## hexagonal Zr$_{3}$Nb$_{2}$Si$_{3}$B in P6$_{3}$/mcm
PBEsol, quasi-harmonic to first order, at constant pressure, with the electrons' part, if any results
heat capacity at constant pressure at 300 K by PBEsol: 197.1 J/(mol K)

## rhombohedral Al$_{2}$PN in R3m
PET-OMAD-S (machine-learned potential) results
lowest zone-centre optic mode frequency (negative when imaginary): 74.60 cm⁻¹
directionally averaged linear coefficient of thermal expansion (CTE) at room temperature: 4.662 ppm/°C
CTE perpendicular to c at room temperature: 8.114 ppm/°C
linear expansion coefficient α$_{∥c}$ at room temperature: -2.242 ppm/°C
mean Gruneisen parameter ⟨γ⟩ (300 K): 0.750
heat capacity at room temperature under constant pressure: 76.12 J/(mol K)

## tetragonal B$_{2}$NP in P-4m2
PET-OMAD-S (machine-learned potential) results
298.15 K entropy: 32.008 J/(mol K)

## hexagonal CsZnSb in P6$_{3}$/mmc, element: Cs
PBEsol, harmonic results
ω$_{upper}$/ω$_{lower}$ for the first phonon band gap (PBEsol, 1 if none): 1.2
zero-point vibrational energy calculated with PBEsol: 17.4 meV/atom
PBEsol vibrational entropy S$_{vib}$ at 298 K: 148.8 J/(mol K)
average Cs vibrational frequency (PBEsol): 51 cm⁻¹
mean force constant of Cs (PBEsol): 21 N/m
1D u$_{rms}$ (Cs, 0 K, PBEsol): 0.052 Å